crystal  space group  case  functional  remark  result  lab value
RbBrCl2  R-3m, no. 166  -  vdW-DF2  -  mean atomic volume 32 A^3/atom  -
In4BSb5  R3m, no. 160  -  AM05  -  N(E) within ~0.2 eV of EF 0.089 states/eV per atom  -
Sr3Ag2Si4  C2/m, no. 12  -  DFT-r2SCAN  -  interband ε2 at 3 eV 12; interband ε2 at 5 eV 6.2  -
HgCdO2  R-3m, no. 166  (11-20) surface, HgCdO2 termination above HgCdO2, from the bulk band edges  DFT-r2SCAN  -  surface electron affinity 4.4 eV  -
La5Mg4In  P4/mmm, no. 123  -  DFT-r2SCAN  -  In-site Vzz -7.01 ×10²¹ V/m²; ηQ(In) 0.00; In NQCC (absolute value) 131 MHz; highest In NQR frequency 21.8 MHz  -
BaMg2FeH8  P-3m1, no. 164  p-type carriers  HSE06 with spin–orbit coupling  The holes are so heavy that they may hop rather than move in bands, which the calculation assumes  maximum PF/τ at 300 K 12 ×10¹⁰ W/(m K² s); maximum PF/τ at 600 K 14 ×10¹⁰ W/(m K² s); maximum PF/τ at 900 K 15 ×10¹⁰ W/(m K² s)  -
Pt2NiAgCo8  P2/m, no. 10  +2% [010] uniaxial strain  PBEsol+DMFT  -  largest long-lived d-shell local moment in the paramagnetic state 1.158 μ_B; max. d-shell μ_inst 1.728 μ_B; quasiparticle mass renormalization 2.846  -
ZrWB2  Amm2, no. 38  -  DFT-r2SCAN  -  distance between nearest boron atoms 1.85 Å; W–B nearest-neighbor distance 2.32 Å; Zr–B nearest-neighbor distance 2.47 Å  -
Mo2TeS3  P3m1  -  r2SCAN+rVV10 and r2SCAN  signs depend on the cell's orientation  piezoelectric strain coefficient d15 -3.9 pC/N; piezoelectric strain coefficient d22 0.4 pC/N; piezoelectric strain coefficient d31 0.1 pC/N; piezoelectric strain coefficient d33 -5.6 pC/N  -
Cu6AuSn  P-6m2  -  DFT-r2SCAN  -  E_f 0.0 eV/atom  -
Hf5ZrAl3  P63/mcm, no. 193  -  DFT-r2SCAN  -  plasma frequency ωp 3.60 eV; root mean square (RMS) electron velocity on the Fermi surface 3.57 ×10⁵ m/s; resistivity–mean free path product (ρλ) 14.0 ×10⁻¹⁶ Ω m²; minimum plasma energy ħω_p 3.13 eV; largest intraband plasma frequency 4.40 eV; ρ × λ (best axis) 10.1 ×10⁻¹⁶ Ω m²  -
KGaGeSeS3  P1  -  DFT-PBEsol  without LO-TO splitting  ω_max(Γ) 378 cm-1  -
CuV5O12  C2, no. 5  -  r2SCAN+U shifted to the HSE06 gap  -  computed onset energy in excess of the band gap Eg 0.04 eV; threshold energy for direct absorption of 10 per micrometer 1.87 eV; α at 589 nm (direct transitions only) 16 per μm; ideal solar cell efficiency η (thickness L = 0.5 μm, direct absorption) 28.9 %  -
CuCl  Pa-3, no. 205  -  DFT-r2SCAN  -  bulk-to-shear modulus ratio 3.29; longitudinal sound velocity vL 4.41 km/s; transverse sound velocity 2.05 km/s; mean sound speed 2.31 km/s; Debye temperature (ΘD) 266 K; minimum lattice thermal conductivity κ_min 0.71 W/(m K)  CuCl (sphalerite, F-43m): Debye temperature 240 K (300 K); CuCl (zincblende, F-43m): longitudinal speed of sound 3.512 km/s (Hill average from single-crystal stiffnesses, ultrasonic pulse), transverse speed of sound 1.456 km/s (Hill average from single-crystal stiffnesses, ultrasonic pulse)
Cs2NbV3F12  R-3m  -  r2SCAN+U  -  computed minimum direct energy gap 0.08 eV  -
NiSiSe  Pca21, no. 29  -  r2SCAN+rVV10  -  mass density 6.02 g/cm³; energy relative to competing phases 174 meV per atom; cohesive energy 4.49 eV/atom  -